Simulation summary

Ag5As (Amm2) / DFT-r2SCAN / electric field gradient V_zz at As 6.58 ×10²¹ V/m² / (V_xx − V_yy)/V_zz at the As site 0.01 / magnitude of the As quadrupole coupling constant 49.5 MHz / maximum arsenic nuclear quadrupole resonance (NQR) frequency 24.7 MHz